r²SCAN predicts that Rb2CuPtO4 (Amm2) has a unit-cell volume (Z = 2) of 330.6 Å³. rigid-ion Morse (force field) predicts that SrAl2ZrO6 (P4/mmm) has a cell volume of 101.7 Å³ and a number of atoms in the cell of 10. GFN1-xTB (tight binding) gives 2H-carborundum (P6_3mc) a volume of the unit cell (4 atoms) of 45.27 Å³. PBE predicts that Ni6AlBi (Pmm2) has a volume of the conventional unit cell of 101.8 Å³ and a number of formula units Z of 1. HSE06 gives NiCu4Al2 (R-3m) a unit cell volume (hexagonal axes) of 264.5 Å³ and a number of formula units Z of 3. HSE06 predicts that CdMg3Se4 (I-42m) has a volume of the unit cell (16 atoms) of 430.6 Å³. PBEsol predicts that Pb2CdSn2S5 (R-3m) has a cell volume (hexagonal axes) of 710.1 Å³ and a number of atoms in the cell of 30. EAM (force field) predicts that TaNiPdAu (F222) has a volume of the conventional unit cell (16 atoms) of 244.0 Å³. r²SCAN predicts that Ga3PAs2 (P-3m1) has a cell volume of 109.0 Å³ and a number of formula units Z of 1. MACE-MPA-0 (machine-learned potential) predicts that Fe2GeO (Cmmm) (remark: doubtful: it relaxed to a cell whose proportions differ from the given one's by over 8%) has a volume of the conventional unit cell (Z = 2) of 126.5 Å³. r²SCAN gives La2Pt12Ga7 (P-6) a cell volume of 358.3 Å³ and a number of formula units Z of 1. PBEsol predicts that In4GaP5 (Imm2) has a unit cell volume (20 atoms) of 484.9 Å³ and a volume per atom of 24.25 Å³. HISS+SOC predicts that Pb2Zn3S3Se2 (R3m) has a volume of the unit cell (hexagonal axes) of 782.5 Å³ and a number of formula units Z of 3. SevenNet-l3i5 (machine-learned potential) gives TiAl3-type TaPd3 a cell volume V of 125.2 Å³ and a number of formula units Z of 2. r²SCAN predicts that PGO (Pb5Ge3O11) (P3) has a unit cell volume of 982.1 Å³ and a number of formula units Z of 3. rev-vdW-DF2 predicts that CdZn2SSe2 (Cm) has a volume of the unit cell (Z = 2) of 289.2 Å³.